{"compound": "2H-PbI2", "space_group": "P-3m1", "method": "vdW-DF-cx", "magnetic moment [μB per formula unit]": 0.00}
{"compound": "tetragonal TiAgZn2", "space_group": "P4/mmm", "method": "r²SCAN", "magnetic moment [μB per formula unit]": 0.00}
{"compound": "cubic CsGaH4", "space_group": "F-43m", "method": "r²SCAN", "magnetic moment [μB per formula unit]": 0.00}
{"compound": "LaGeBr", "space_group": "R-3m", "method": "r²SCAN+rVV10", "magnetic moment [μB per formula unit]": 0.00}
{"compound": "orthorhombic CrRu3", "space_group": "Imm2", "method": "r²SCAN", "magnetic moment [μB per formula unit]": 0.00}
{"compound": "La5Sn3Cl", "space_group": "P63/mcm", "method": "r²SCAN", "magnetic moment [μB per formula unit]": 1.99}
{"compound": "rhombohedral FrIrCl6", "space_group": "R-3m", "method": "r²SCAN+rVV10", "magnetic moment [μB per formula unit]": 2.0}
{"compound": "hexagonal WTeS", "space_group": "P63mc", "method": "r²SCAN", "magnetic moment [μB per formula unit]": 0.00}
{"compound": "trigonal CaBeZnAs2", "space_group": "P3m1", "method": "r²SCAN+rVV10", "magnetic moment [μB per formula unit]": 0.00}
{"compound": "orthorhombic Hf3Rh4Si4", "space_group": "Immm", "method": "r²SCAN", "magnetic moment [μB per formula unit]": 0.00}
{"compound": "AlVO3", "space_group": "R3c", "method": "r²SCAN+U", "magnetic moment [μB per formula unit]": 2.0}
{"compound": "orthorhombic VFe2Pb3", "space_group": "Cmmm", "method": "r²SCAN", "remark": "another spin order may be lower", "magnetic moment [μB per formula unit]": 6.88}
{"compound": "monoclinic Fe13Si2", "space_group": "C2/m", "method": "WC", "magnetic moment [μB per formula unit]": 25.88}
{"compound": "MnCoPt2Ni4", "space_group": "Pmm2", "method": "TPSS", "remark": "another spin order may be lower", "magnetic moment [μB per formula unit]": 9.10}
{"compound": "rhombohedral Sr2ZnF6", "space_group": "R-3", "method": "r²SCAN", "magnetic moment [μB per formula unit]": 0.00}
{"compound": "InGeSbO6", "space_group": "P312", "method": "HSE", "magnetic moment [μB per formula unit]": 0.00}
{"compound": "Hf12Re5Os4Au5", "space_group": "P4/mmm", "method": "r²SCAN", "magnetic moment [μB per formula unit]": 0.00}
{"compound": "tetragonal MgCoTe2", "space_group": "P-4m2", "method": "GGA-PBE", "remark": "not the ground state; doubtful", "magnetic moment [μB per formula unit]": 1.49}
{"compound": "orthorhombic Y3CrC7", "space_group": "Cmcm", "method": "GGA-PBE", "magnetic moment [μB per formula unit]": 0.00}
{"compound": "GdCo2IrPt2", "space_group": "Imma", "method": "r²SCAN", "remark": "another spin order may be lower", "magnetic moment [μB per formula unit]": 11.86}
{"compound": "orthorhombic KAlO2", "space_group": "P212121", "method": "r²SCAN", "magnetic moment [μB per formula unit]": 0.00}
{"compound": "K2TeO3", "space_group": "P-3", "method": "r²SCAN+rVV10", "magnetic moment [μB per formula unit]": 0.00}
{"compound": "trigonal Cr2Mn3H5", "space_group": "P-3m1", "method": "r²SCAN", "magnetic moment [μB per formula unit]": 0.00}
{"compound": "orthorhombic FeIr5", "space_group": "Cmmm", "method": "r²SCAN", "magnetic moment [μB per formula unit]": 0.00}
{"compound": "Mn6Fe", "space_group": "I4/mmm", "method": "r²SCAN", "magnetic moment [μB per formula unit]": 0.00}
{"compound": "orthorhombic Rb3VCl5", "space_group": "Cmcm", "method": "r²SCAN+rVV10", "magnetic moment [μB per formula unit]": 0.00}
{"compound": "trigonal PtAu2", "space_group": "P-3m1", "method": "r²SCAN+rVV10", "magnetic moment [μB per formula unit]": 0.00}
{"compound": "MnFeHfSn2", "space_group": "I-4m2", "method": "HSE", "remark": "another spin order may be lower", "magnetic moment [μB per formula unit]": 6.26}
{"compound": "hexagonal TiGe2", "space_group": "P6222", "method": "GGA-PBEsol", "magnetic moment [μB per formula unit]": 0.00}
{"compound": "wurtzite MnN", "method": "GGA-PBEsol", "remark": "other calculations of this phase find no net moment", "magnetic moment [μB per formula unit]": 1.23}
{"compound": "rhombohedral Ac2SbAs", "space_group": "R-3m", "method": "r²SCAN+rVV10", "magnetic moment [μB per formula unit]": 0.00}
{"compound": "PbHfSiO5", "space_group": "P-1", "method": "r²SCAN", "magnetic moment [μB per formula unit]": 0.00}